First-principles data

r²SCAN + SOC gives mobile electrons in orthorhombic Ca3BiP (Pnma) a highest power factor over relaxation time (300 K) of 5.8 ×10¹⁰ W/(m K² s), a highest power factor over relaxation time (600 K) of 15 ×10¹⁰ W/(m K² s) and a highest power factor over relaxation time (900 K) of 26 ×10¹⁰ W/(m K² s).

r²SCAN + SOC gives valence-band holes in trigonal barium orthothiophosphate (Ba3P2S8) (P-3m1) a highest power factor over relaxation time (with a coefficient of at least 100 microvolt per K, 300 K) of 5.8 ×10¹⁰ W/(m K² s).

HSE06 + SOC gives valence-band holes in B2 ZrZn a highest power factor over relaxation time (300 K) of 16 ×10¹⁰ W/(m K² s), a highest power factor over relaxation time (600 K) of 41 ×10¹⁰ W/(m K² s) and a highest power factor over relaxation time (900 K) of 46 ×10¹⁰ W/(m K² s).

HSE06 + SOC gives mobile electrons in orthorhombic Cs2Au2SnS4 (Fddd) a highest power factor over relaxation time (300 K) of 5.0 ×10¹⁰ W/(m K² s), a highest power factor over relaxation time (600 K) of 10 ×10¹⁰ W/(m K² s) and a highest power factor over relaxation time (900 K) of 15 ×10¹⁰ W/(m K² s).

HSE06 gives holes in ErNbO4 (C2/c) a highest power factor over relaxation time (with a coefficient of at least 100 microvolt per K, 300 K) of 9.2 ×10¹⁰ W/(m K² s).

HSE06 + SOC predicts that valence-band holes in tetragonal CaZnAsF (P4/nmm) has a highest power factor over relaxation time (300 K) of 35 ×10¹⁰ W/(m K² s), a highest power factor over relaxation time (600 K) of 71 ×10¹⁰ W/(m K² s) and a highest power factor over relaxation time (900 K) of 100 ×10¹⁰ W/(m K² s).

r²SCAN + SOC gives mobile electrons in monoclinic Lu2TiO5 (C2/c) a highest power factor over relaxation time (300 K) of 12 ×10¹⁰ W/(m K² s), a highest power factor over relaxation time (600 K) of 19 ×10¹⁰ W/(m K² s) and a highest power factor over relaxation time (900 K) of 21 ×10¹⁰ W/(m K² s).

HSE06 + SOC gives valence-band holes in orthorhombic BaLaAuTe2Se (Cmcm) a highest power factor over relaxation time (with a coefficient of at least 100 microvolt per K, 300 K) of 3.3 ×10¹⁰ W/(m K² s).

r²SCAN + SOC predicts that valence-band holes in monoclinic ordered RuSb0.5As1.5 (Pm) (remark: The undoped crystal's own electrons and holes change the coefficient by 10 μV/K or more up to 10¹⁹ per cm³ at 600 K and up to 10²⁰ at 900 K, and the second set's often at heavier doping and lower temperature too. Those values hang on the gap, and on giving electrons and holes the same relaxation time. r2SCAN usually makes a gap too narrow. HSE06 gives these bands a gap of 0.64 eV) has a highest power factor over relaxation time (300 K) of 19 ×10¹⁰ W/(m K² s), a highest power factor over relaxation time (600 K) of 52 ×10¹⁰ W/(m K² s) and a highest power factor over relaxation time (900 K) of 82 ×10¹⁰ W/(m K² s).

HSE06 + SOC predicts that mobile electrons in zinc-blende gallium nitride (F-43m) has a highest power factor over relaxation time (300 K) of 1.8 ×10¹⁰ W/(m K² s), a highest power factor over relaxation time (600 K) of 5.0 ×10¹⁰ W/(m K² s) and a highest power factor over relaxation time (900 K) of 8.9 ×10¹⁰ W/(m K² s).

r²SCAN + SOC gives electrons in Lu2Si2O7 (P21/c) a highest power factor over relaxation time (300 K) of 2.8 ×10¹⁰ W/(m K² s), a highest power factor over relaxation time (600 K) of 7.8 ×10¹⁰ W/(m K² s) and a highest power factor over relaxation time (900 K) of 14 ×10¹⁰ W/(m K² s).

HSE06 + SOC gives electrons in Ge2SiS6 (Ibam) a highest power factor over relaxation time (300 K) of 12 ×10¹⁰ W/(m K² s), a highest power factor over relaxation time (600 K) of 25 ×10¹⁰ W/(m K² s) and a highest power factor over relaxation time (900 K) of 38 ×10¹⁰ W/(m K² s).

HSE06 + SOC predicts that holes in ThSe3 (P21/m) has a highest power factor over relaxation time (300 K) of 13 ×10¹⁰ W/(m K² s), a highest power factor over relaxation time (600 K) of 19 ×10¹⁰ W/(m K² s) and a highest power factor over relaxation time (900 K) of 24 ×10¹⁰ W/(m K² s).

HSE06 + SOC gives valence-band holes in orthorhombic LaOS (Cmce) a highest power factor over relaxation time (300 K) of 8.9 ×10¹⁰ W/(m K² s), a highest power factor over relaxation time (600 K) of 18 ×10¹⁰ W/(m K² s) and a highest power factor over relaxation time (900 K) of 26 ×10¹⁰ W/(m K² s).

r²SCAN + SOC gives mobile electrons in tetragonal Ba2Ca2BiAsO (I4mm) (remark: The undoped crystal's own electrons and holes change the coefficient by 10 μV/K or more up to 10¹⁹ per cm³ at 600 K and up to 10¹⁹ at 900 K, and the second set's often at heavier doping and lower temperature too. Those values hang on the gap, and on giving electrons and holes the same relaxation time. r2SCAN usually makes a gap too narrow. HSE06 gives these bands a gap of 0.39 eV) a highest power factor over relaxation time (300 K) of 2.5 ×10¹⁰ W/(m K² s), a highest power factor over relaxation time (600 K) of 6.8 ×10¹⁰ W/(m K² s) and a highest power factor over relaxation time (900 K) of 12 ×10¹⁰ W/(m K² s).

r²SCAN + SOC gives valence-band holes in tetragonal LuBi2O4Cl (P4/mmm) a highest power factor over relaxation time (with a coefficient of at least 100 microvolt per K, 300 K) of 7.4 ×10¹⁰ W/(m K² s).

HSE06 + SOC gives valence-band holes in tetragonal Cu2MgGeSe4 (I-42m) a highest power factor over relaxation time (with a coefficient of at least 100 microvolt per K, 300 K) of 8.3 ×10¹⁰ W/(m K² s).

HSE06 + SOC predicts that mobile electrons in tetragonal HgAu2F8 (P4/mcc) has a highest power factor over relaxation time (600 K) of 14 ×10¹⁰ W/(m K² s) and a highest power factor over relaxation time (900 K) of 21 ×10¹⁰ W/(m K² s).

r²SCAN + SOC gives valence-band holes in tetragonal strontium magnesium molybdate (Sr2MgMoO6) (I4/m) a highest power factor over relaxation time (300 K) of 30 ×10¹⁰ W/(m K² s), a highest power factor over relaxation time (600 K) of 55 ×10¹⁰ W/(m K² s) and a highest power factor over relaxation time (900 K) of 65 ×10¹⁰ W/(m K² s).

HSE06 + SOC predicts that mobile electrons in triclinic Ba8Bi4O17 (P1) has a highest power factor over relaxation time (300 K) of 6.2 ×10¹⁰ W/(m K² s), a highest power factor over relaxation time (600 K) of 16 ×10¹⁰ W/(m K² s) and a highest power factor over relaxation time (900 K) of 22 ×10¹⁰ W/(m K² s).

r²SCAN + SOC predicts that valence-band holes in orthorhombic LaY2TaO7 (Cmcm) has a highest power factor over relaxation time (300 K) of 6.6 ×10¹⁰ W/(m K² s), a highest power factor over relaxation time (600 K) of 17 ×10¹⁰ W/(m K² s) and a highest power factor over relaxation time (900 K) of 23 ×10¹⁰ W/(m K² s).

HSE06 + SOC gives mobile electrons in tetragonal bismuth copper oxytelluride (BiCuOTe) (P4/nmm) a highest power factor over relaxation time (with a coefficient of at least 100 microvolt per K, 300 K) of 13 ×10¹⁰ W/(m K² s).

r²SCAN + SOC predicts that mobile electrons in trigonal AgInP2Se6 (P-31c) (remark: The undoped crystal's own electrons and holes change the coefficient by 10 μV/K or more up to 10¹⁸ per cm³ at 900 K, and the second set's often at heavier doping and lower temperature too. Those values hang on the gap, and on giving electrons and holes the same relaxation time. r2SCAN usually makes a gap too narrow. HSE06 gives these bands a gap of 1.42 eV) has a highest power factor over relaxation time (300 K) of 2.5 ×10¹⁰ W/(m K² s), a highest power factor over relaxation time (600 K) of 7.6 ×10¹⁰ W/(m K² s) and a highest power factor over relaxation time (900 K) of 12 ×10¹⁰ W/(m K² s).

r²SCAN + SOC gives mobile electrons in orthorhombic Tl2PdSe2 (Pbam) (remark: The undoped crystal's own electrons and holes change the coefficient by 10 μV/K or more up to 10²⁰ per cm³ at 300 K, up to 10²¹ at 600 K and up to 10²¹ at 900 K, and the second set's often at heavier doping and lower temperature too. Those values hang on the overlap, and on giving electrons and holes the same relaxation time. r2SCAN can close a real gap. HSE06 gives these bands a gap of 0.11 eV) a highest power factor over relaxation time (300 K) of 24 ×10¹⁰ W/(m K² s), a highest power factor over relaxation time (600 K) of 50 ×10¹⁰ W/(m K² s) and a highest power factor over relaxation time (900 K) of 58 ×10¹⁰ W/(m K² s).

r²SCAN + SOC gives holes in Li3SmBi2 (P-3m1) (remark: The undoped crystal's own electrons and holes change the coefficient by 10 μV/K or more up to 10²⁰ per cm³ at 300 K, up to 10²⁰ at 600 K and up to 10²⁰ at 900 K, and the second set's often at heavier doping and lower temperature too. Those values, of which some even have their sign reversed, hang on the overlap, and on giving electrons and holes the same relaxation time. r2SCAN can close a real gap. In the DFT code and without spin-orbit coupling, HSE06 gives these bands no gap) a highest power factor over relaxation time (300 K) of 2.1 ×10¹⁰ W/(m K² s), a highest power factor over relaxation time (600 K) of 7.6 ×10¹⁰ W/(m K² s) and a highest power factor over relaxation time (900 K) of 16 ×10¹⁰ W/(m K² s).

HSE06 + SOC predicts that electrons in Mo2Sb2O11 (R-3m) has a highest power factor over relaxation time (300 K) of 6.2 ×10¹⁰ W/(m K² s), a highest power factor over relaxation time (600 K) of 12 ×10¹⁰ W/(m K² s) and a highest power factor over relaxation time (900 K) of 18 ×10¹⁰ W/(m K² s).

r²SCAN + SOC gives holes in GeTeSe (Immm) (remark: The undoped crystal's own electrons and holes change the coefficient by 10 μV/K or more up to 10²¹ per cm³ at 300 K, up to 10²¹ at 600 K and up to 10²¹ at 900 K, and the second set's often at heavier doping and lower temperature too. Those values hang on the overlap, and on giving electrons and holes the same relaxation time. r2SCAN can close a real gap) a highest power factor over relaxation time (300 K) of 1.1 ×10¹⁰ W/(m K² s), a highest power factor over relaxation time (600 K) of 3.6 ×10¹⁰ W/(m K² s) and a highest power factor over relaxation time (900 K) of 6.7 ×10¹⁰ W/(m K² s).

r²SCAN + SOC predicts that mobile electrons in hexagonal TbAuGe (P63mc) (remark: The undoped crystal's own electrons and holes change the coefficient by 10 μV/K or more up to 10²¹ per cm³ at 300 K, up to 10²¹ at 600 K and up to 10²¹ at 900 K, and the second set's often at heavier doping and lower temperature too. Those values hang on the overlap, and on giving electrons and holes the same relaxation time. r2SCAN can close a real gap. In the DFT code and without spin-orbit coupling, HSE06 gives these bands no gap) has a highest power factor over relaxation time (300 K) of 20 ×10¹⁰ W/(m K² s), a highest power factor over relaxation time (600 K) of 32 ×10¹⁰ W/(m K² s) and a highest power factor over relaxation time (900 K) of 30 ×10¹⁰ W/(m K² s).

r²SCAN + SOC gives mobile electrons in cubic boron arsenide (F-43m) a highest power factor over relaxation time (300 K) of 18 ×10¹⁰ W/(m K² s), a highest power factor over relaxation time (600 K) of 49 ×10¹⁰ W/(m K² s) and a highest power factor over relaxation time (900 K) of 98 ×10¹⁰ W/(m K² s).

r²SCAN + SOC predicts that mobile electrons in skutterudite rhodium triarsenide (remark: The undoped crystal's own electrons and holes change the coefficient by 10 μV/K or more up to 10²⁰ per cm³ at 300 K, up to 10²⁰ at 600 K and up to 10²⁰ at 900 K, and the second set's often at heavier doping and lower temperature too. Those values, of which some even have their sign reversed, hang on the gap, and on giving electrons and holes the same relaxation time. r2SCAN can close a real gap. HSE06 gives these bands a gap of 0.04 eV) has a highest power factor over relaxation time (300 K) of 25 ×10¹⁰ W/(m K² s), a highest power factor over relaxation time (600 K) of 41 ×10¹⁰ W/(m K² s) and a highest power factor over relaxation time (900 K) of 60 ×10¹⁰ W/(m K² s).

HSE06 + SOC gives mobile electrons in monoclinic ordered Sr3Sb0.5P1.5 (P21/m) a highest power factor over relaxation time (300 K) of 6.7 ×10¹⁰ W/(m K² s), a highest power factor over relaxation time (600 K) of 13 ×10¹⁰ W/(m K² s) and a highest power factor over relaxation time (900 K) of 17 ×10¹⁰ W/(m K² s).

r²SCAN + SOC predicts that mobile electrons in tetragonal ordered Sn0.25Ge0.5Si0.25 (I-42d) (remark: The undoped crystal's own electrons and holes change the coefficient by 10 μV/K or more up to 10¹⁸ per cm³ at 600 K and up to 10¹⁹ at 900 K, and the second set's often at heavier doping and lower temperature too. Those values hang on the gap, and on giving electrons and holes the same relaxation time. r2SCAN usually makes a gap too narrow. HSE06 gives these bands a gap of 0.92 eV) has a highest power factor over relaxation time (with a coefficient of at least 100 microvolt per K, 300 K) of 20 ×10¹⁰ W/(m K² s).